Q: What does r2SCAN + SOC give for bismuth gallium aluminum oxide (Bi2GaAlO6) (P21/c, no. 14)?
A: The valence-band spin splitting is 0.00 meV, the spin-splitting parameter α of the valence band is 0.00 eV Å, the conduction-band spin splitting is 0.00 meV and the k-linear conduction-band spin-splitting coefficient is 0.00 eV Å.

Q: What does r2SCAN + SOC give for Ca2Ti6O11N2 (Cm, no. 8)?
A: The valence-band spin splitting is 0.00 meV and the conduction-band spin splitting is 0.00 meV.

Task: estimate the r2SCAN + SOC result for RbGeAs (R3m).
Answer: valence-band spin splitting 75 meV, conduction-band spin splitting 5 meV and k-linear conduction-band spin-splitting coefficient 0.42 eV Å

Task: estimate the r2SCAN + SOC result for CsAg2PSe4 (I222, no. 23).
Answer: valence-band spin splitting 0.00 meV, spin-splitting parameter α of the valence band 0.08 eV Å and conduction-band spin splitting 0.00 meV

Task: estimate the r2SCAN + SOC result for lanthanum uranium nitride (La2UN4) (Pbam, no. 55).
Answer: valence-band spin splitting 0.00 meV, spin-splitting parameter α of the valence band 0.00 eV Å, conduction-band spin splitting 0.00 meV and k-linear conduction-band spin-splitting coefficient 0.00 eV Å

Task: estimate the r2SCAN + SOC result for MoSeS (P-3m1).
Answer: valence-band spin splitting 0.00 meV, spin-splitting parameter α of the valence band 0.00 eV Å, conduction-band spin splitting 0.00 meV and k-linear conduction-band spin-splitting coefficient 0.00 eV Å

Q: What does r2SCAN + SOC give for Na2HPO3 (P21/c)?
A: The valence-band spin splitting is 0.00 meV, the spin-splitting parameter α of the valence band is 0.00 eV Å, the conduction-band spin splitting is 0.00 meV and the k-linear conduction-band spin-splitting coefficient is 0.00 eV Å.

Q: What does r2SCAN + SOC give for KYHP3O10 (P-1, no. 2)?
A: The valence-band spin splitting is 0.00 meV, the spin-splitting parameter α of the valence band is 0.00 eV Å, the conduction-band spin splitting is 0.00 meV and the k-linear conduction-band spin-splitting coefficient is 0.00 eV Å.

Q: What does r2SCAN + SOC give for bismuth zinc platinum oxide (Bi2ZnPtO6) (P21/c, no. 14)?
A: The valence-band spin splitting is 0.00 meV, the spin-splitting parameter α of the valence band is 0.00 eV Å, the conduction-band spin splitting is 0.00 meV and the k-linear conduction-band spin-splitting coefficient is 0.00 eV Å.

Task: estimate the r2SCAN + SOC result for Tl2(HF2)2F (P-1, no. 2).
Answer: valence-band spin splitting 0.00 meV, spin-splitting parameter α of the valence band 0.00 eV Å, conduction-band spin splitting 0.00 meV and k-linear conduction-band spin-splitting coefficient 0.00 eV Å

Task: estimate the r2SCAN + SOC result for FeRuTe4 (P2/m).
Answer: valence-band spin splitting 0.00 meV, spin-splitting parameter α of the valence band 0.00 eV Å, conduction-band spin splitting 0.00 meV and k-linear conduction-band spin-splitting coefficient 0.00 eV Å

Task: estimate the r2SCAN + SOC result for CaBiO(PO4) (P-1, no. 2).
Answer: valence-band spin splitting 0.00 meV, spin-splitting parameter α of the valence band 0.00 eV Å, conduction-band spin splitting 0.00 meV and k-linear conduction-band spin-splitting coefficient 0.00 eV Å